With r2SCAN with HSE06 band edges, we obtain for a P substitutional on Si (P_Si) in tetragonal NaLi₃SiO₄ (space group I4₁/a, #88) (at the defect's most favorable μ limit) (remark: further charges may be stable) a formation energy (EF = Eg/2) of -0.49 eV.
Calculations on Sr2ZrTiO6 (space group P21/c) (on the lattice of Sr2ZrSnO6) with DFT (r2SCAN) yield an average nearest-neighbor distance of 2.138 angstrom and an average distance from the Ti site to its 6 nearest neighbors of 2.001 angstrom.
Calculations on monoclinic Ba₃Au₄Sb₂ (space group C2/m, #12) with r2SCAN+rVV10 yield an optical reflectivity R at 450 nm of 42 %, an optical reflectivity R at 550 nm of 49 %, an optical reflectivity R at 633 nm of 43 % and an optical reflectivity R at 650 nm of 43 %.
With LAK, we obtain for trigonal CaRhO₆Br (space group P312, #149) a calculated VBM–CBM gap of 1.1 eV.
With PET-OMat-S (machine-learned potential), we obtain for hexagonal Na₃Ca₃AsSb₂ (space group P6̄2m, #189) a frequency of the lowest Γ-point optical mode (negative values denote imaginary frequencies) of 71.51 cm⁻¹.
Calculations on tetragonal Ti₅Mo₄Al (space group P4/mmm, #123) with DFT (LDA) yield a DOS within ~0.2 eV of EF of 1.289 states/eV per atom.
Calculations on monoclinic C₃H₅NO₃ (space group P2₁/c, #14) with r2SCAN+rVV10 yield an electron effective mass at 4° from [101] of 3.4 m_e, an electron effective mass me* along the b direction of 3.5 m_e and an effective mass of electrons in the [101̄] direction of 8.3 m_e.
With TASK, we obtain for orthorhombic ScGa₂N₃ (space group Imm2, #44) a calculated VBM–CBM gap of 3.5 eV.
Calculations on holes in normal spinel Li₂ZnCl₄ with r2SCAN + SOC yield a thermoelectric power at 600 K and a carrier density of 1e+18 cm⁻³ of 797 μV K⁻¹, a thermoelectric power at 600 K and a carrier density of 1e+19 cm⁻³ of 598 μV K⁻¹, a thermoelectric power at 600 K and a carrier density of 1e+20 cm⁻³ of 400 μV K⁻¹ and a thermoelectric power at 600 K and a carrier density of 1e+21 cm⁻³ of 206 μV K⁻¹.
With DFT (r2SCAN), we obtain for La4Ni3Pt (space group Pmm2) an elastic constant C44 of 29.1 GPa, an elastic constant C55 of 13.7 GPa and an elastic constant C66 of 16.4 GPa.
Calculations on double perovskite NaNd₂IrO₆ with DFT (r2SCAN) yield an average frequency weighted by the Na partial VDOS of 268 cm⁻¹, an average frequency weighted by the Nd partial VDOS of 128 cm⁻¹, an average frequency weighted by the Ir partial VDOS of 195 cm⁻¹ and an average frequency weighted by the O partial VDOS of 412 cm⁻¹.
With DFT (r2SCAN), we obtain for D019 MoIr₃ a plasma frequency of 5.60 eV, an RMS Fermi velocity of 5.50 ×10⁵ m/s, a bulk resistivity × electron mean free path of 9.14 ×10⁻¹⁶ Ω m², a minimum plasma frequency of 5.50 eV, a Drude plasma energy (maximum over directions) of 5.80 eV and a ρ0λ along the best axis of 8.42 ×10⁻¹⁶ Ω m².
Calculations on trigonal SrMnAsO₆ (space group P312, #149) with r2SCAN+U yield a mean Sr Bader volume of 17.5 Å^3, a mean Mn Bader volume of 6.5 Å^3, a mean As Bader volume of 5.8 Å^3 and a mean O Bader volume of 14.0 Å^3.
With r2SCAN+rVV10, we obtain for triclinic C₆H₅O₄N₃ (space group P1̄, #2) a G of 5 GPa and an E of 14 GPa.
Calculations on monoclinic C₁₄H₁₄Br₂NbO₄ (space group C2/c, #15) with r2SCAN+rVV10 shifted to the HSE06 gap yield a calculated absorption threshold measured from the band-gap energy of 0.03 eV, a photon energy at which the direct absorption coefficient reaches 10 μm⁻¹ of 3.55 eV, an α_dir(589 nm) of 0.00 per μm and an ideal solar cell efficiency for a 0.5 μm thick absorber with direct absorption only of 3.4 %.
With Boltzmann equation in PET-MAD, on a structure that the potential relaxed and DFT didn't, we obtain for rhombohedral CsSc₂SbO₆ (space group R3̄, #148) (temperature: 300) a direction-averaged lattice thermal conductivity at 300 K from the phonon BTE with a machine-learning interatomic potential of 4.76 W/mK, a maximum directional lattice thermal conductivity κ_lat at T = 300 K (BTE with MLIP force constants) of 6.73 W/mK, a min. principal κL (300 K, BTE, MLIP) of 0.82 W/mK, a κL,max/κL,min at 300 K (MLIP, BTE) of 8.26, a MLIP-BTE average κ_lat at 300 K with no isotope scattering of 4.77 W/mK and a MLIP-predicted mean relative line width of the phonon modes at 300 K from the Peierls-Boltzmann equation of 2.10 %.
With DFT (r2SCAN), we obtain for the interface between Y₃Cu and a-ZrO₂ (remark: a learned potential made the glass; this method failed a lab check: effective work function on HfO₂) an effective work function of the metal on the dielectric of 3.568 eV.
Calculations on tetragonal Na₂HgSiS₄ (space group I4̄, #82) with DFT (r2SCAN) yield a cell volume per atom of 24 Å^3/atom.
Calculations on monoclinic Ba₂AgAuSb₂ (space group Pc, #7) (-0.5% strain applied along the [100] axis) with SevenNet-0 (machine-learned potential) yield a frequency of the lowest Γ-point optical mode (negative values denote imaginary frequencies) of 29.30 cm⁻¹.
With r2SCAN shifted to the HSE06 gap, we obtain for orthorhombic Th₂O(PO₄)₂ (space group Cmce, #64) a photon energy at which the direct absorption coefficient reaches 1 μm⁻¹ of 7.25 eV, a calculated absorption threshold measured from the band-gap energy of 0.30 eV, a photon energy at which the direct absorption coefficient reaches 10 μm⁻¹ of 7.46 eV, an α_dir(589 nm) of 0.00 per μm and an ideal solar cell efficiency for a 0.5 μm thick absorber with direct absorption only of 0.0 %.
Calculations on holes in monoclinic Mg₅ZnO₆ (space group C2/m, #12) with r2SCAN + SOC yield a maximum power factor divided by relaxation time at 300 K of 8.3 ×10¹⁰ W/(m K² s), a maximum power factor divided by relaxation time at 600 K of 26 ×10¹⁰ W/(m K² s) and a maximum power factor divided by relaxation time at 900 K of 37 ×10¹⁰ W/(m K² s).
Calculations on a F substitutional on O (F_O) (site 1 of 3) in trigonal Ba₅Co₅O₁₄ (space group P3̄m1, #164) (substitution level 1/14) with r2SCAN+rVV10 yield a ΔE_sub of -2.0 eV.
Calculations on NbNiGe (space group Pnma) with DFT (r2SCAN) yield a temperature derivative of thermal pressure in the a direction at 300 K of 5.0 MPa/K, a compressive thermal stress along b per unit temperature rise in a fixed cell at 300 K of 5.7 MPa/K and a thermal pressure slope ∂Pth/∂T along c at 300 K of 5.0 MPa/K.
With r2SCAN+rVV10, we obtain for orthorhombic Y₂Se₃ (space group Fddd, #70) an rms vibrational amplitude of Y in the a direction at 298 K of 0.096 angstrom, a √⟨u_b²⟩ of Y at 298 K of 0.092 angstrom, a root-mean-square displacement of yttrium along the c axis at 298 K of 0.090 angstrom, an rms vibrational amplitude of Se in the a direction at 298 K of 0.096 angstrom, a √⟨u_b²⟩ of Se at 298 K of 0.093 angstrom and a root-mean-square displacement of selenium along the c axis at 298 K of 0.095 angstrom.